compound & space group & system & functional & remark & result & experiment \\
\hline
Ba2ZnS2F2 & P-4m2 & at 300 K & r2SCAN meta-GGA & - & 50% quantile of the κ$_{L}$-weighted phonon frequency distribution for a 100 nm grain size 67 1/cm; 90% quantile of the κ$_{L}$-weighted phonon frequency distribution for a 100 nm grain size 206 1/cm & - \\
Zr$_{2}$CoH$_{5}$ & No. 130 & - & r²SCAN + SOC & - & spin-only magnetisation 0.22 T & - \\
SrCo$_{4}$O$_{8}$ & No. 12 & at 300 K & r²SCAN+U & - & κ-weighted median phonon group velocity for transport along the most conductive direction 3.6 km/s; median relaxation time τ of the heat carriers in the direction of maximum thermal conductivity 6.1 ps & - \\
PdSb2 & Pnnm & +2.4% uniaxial strain along [010] & WC & - & theoretical bandgap energy 0.00 eV & unstrained PdSb2 (Pa-3): band gap = 0 eV (a metal, no gap) \\
white tin (Sn) & - & (110) facet, terminated by a half-occupied layer of Sn, with Sn beneath & r2SCAN meta-GGA & - & surface energy per unit area 0.58 J m-2 & Sn (I41/amd): mean surface energy = 0.68 J/m² (at the melting point) \\
Au8Sn2Si & C2/m & - & r2SCAN meta-GGA & - & Au 5d PDOS per atom integrated over occupied states 9.7; Au 5d-band center vs. E$_{F}$ (occupied states) -4.80 eV; Sn 5s PDOS per atom integrated over occupied states 1.7; Sn 5s-band center vs. E$_{F}$ (occupied states) -7.12 eV; Sn 5p PDOS per atom integrated over occupied states 2.7; Sn 5p-band center vs. E$_{F}$ (occupied states) -3.84 eV & - \\
CdSiSb2 & I-42d & holes & r²SCAN + SOC & The undoped crystal's own electrons and holes change the coefficient by 10 μV/K or more up to 10¹⁹ per cm³ at 900 K, and the second set's often at heavier doping and lower temperature too. Those values hang on the gap, and on giving electrons and holes the same relaxation time. r2SCAN usually makes a gap too narrow. HSE06 gives these bands a gap of 0.84 eV & peak τ-scaled power factor σS²/τ at 300 K 4.6 ×10¹⁰ W/(m K² s); peak τ-scaled power factor σS²/τ at 600 K 17 ×10¹⁰ W/(m K² s); peak τ-scaled power factor σS²/τ at 900 K 34 ×10¹⁰ W/(m K² s) & - \\
CaPbMo$_{2}$O$_{8}$ & No. 82 & - & HSE06@PBE & - & theoretical bandgap energy 3.94 eV & - \\
rock-salt TiC & No. 225 & - & DFT (PBEsol) & - & mean specific surface energy of the Wulff polyhedron 1.90 J m-2; proportion of the equilibrium particle surface occupied by the dominant facet type 100 %; equilibrium morphology flatness 1; elongation of the Wulff shape 1; ΔE$_{f}$ (5 nm particle) -0.734 eV atom⁻¹ & mean surface energy = 1.19 J/m² (face) \\
ZnAl2Cl8 & C2/m & - & r²SCAN+rVV10 shifted to the HSE06 gap & - & absorption threshold for vertical transitions at α = 1 μm⁻¹ 6.04 eV; theoretical absorption edge offset above E$_{g}$ 0.22 eV; absorption threshold for vertical transitions at α = 10 μm⁻¹ 6.33 eV; optical absorption coefficient for vertical transitions at a wavelength of 589 nm 0.00 per μm; ideal PCE at 0.5 μm absorber thickness (direct transitions only) 0.0 % & - \\
CsLi$_{2}$BiBr$_{6}$ & No. 148 & +1% biaxial strain in the (10-10) plane & r²SCAN+D4 & without LO-TO splitting & maximum zone-center phonon frequency (no LO-TO splitting) 249 1/cm & - \\
Ti$_{3}$Ru & No. 71 & - & r2SCAN meta-GGA & - & mass density 6.48 g cm⁻³; E$_{compound}$ − E$_{competing}$ phases 4 meV per atom; E$_{coh}$ 5.52 eV atom⁻¹; total DOS at the Fermi energy 1.02 per eV per atom & - \\
ScRu$_{4}$ZnGa$_{2}$ & No. 123 & - & r2SCAN meta-GGA & - & Ga 4s PDOS per atom integrated over occupied states 1.1; Ga 4s-band center vs. E$_{F}$ (occupied states) -7.02 eV; Ga 4p PDOS per atom integrated over occupied states 2.3; Ga 4p-band center vs. E$_{F}$ (occupied states) -3.25 eV & - \\
Lu3O4Br & Cmcm & - & HSE06 hybrid DFT & - & theoretical bandgap energy 5.72 eV & - \\
Yb$_{2}$PdWO$_{6}$ & No. 12 & - & r²SCAN+U & - & magnitude of the Yb spin magnetic moment with spin-orbit coupling 0.40 μB; magnitude of the Pd spin magnetic moment with spin-orbit coupling 0.66 μB; net spin magnetic moment including spin–orbit interaction 1.76 μB per formula unit & - \\
TaMo$_{2}$Te$_{6}$ & No. 12 & - & r²SCAN+rVV10 & - & mean atomic volume 26.5 Å³/atom & - \\